tetragonal BiCa4SbS in I4mm by HSE06 with spin–orbit coupling → undoped carriers of each sign (600 K) 8.4e+14 per cm³, undoped carriers of each sign (900 K) 5.5e+16 per cm³
TaN/Ge (110) metal-semiconductor junction by r²SCAN with HSE06 band edges (remark: this method failed its lab check) → electron barrier 0.74 eV, hole barrier -0.09 eV; vs lab value: TaN on Ge: Schottky barrier for electrons 0.22 eV (n-type, sputtered nitride with 54.2% N)
SrMnOSe in P21/m by DFT-r2SCAN → formation energy -2.07 eV/atom
orthorhombic Zn6Ir5Mg in Immm by DFT-r2SCAN → states at the Fermi level 0.28 per eV per atom
trigonal Ga2ZnAu2La in P-3m1, (11-20) surface plane, 8.7 Å film by DFT-r2SCAN → mean distance to the nearest neighbour 2.694 Å, distance between the film's outermost nuclei 6.995 Å, shortest distance between two atoms 2.542 Å
monoclinic Rb2GeCl4 in C2/m by PET-OMat-S (machine-learned potential) (remark: without LO-TO splitting) → highest zone-center phonon frequency 204 cm-1
orthorhombic AuCa2Sr in Pnma by DFT-r2SCAN → formation energy -0.47 eV/atom
orthorhombic Ta3HfC4 in Cmmm, neutral Ta-site vacancy (site 1 of 2), 32-atom cell, from the pure elements by MACE-MPA-0 (machine-learned potential) → formation energy 4.65 eV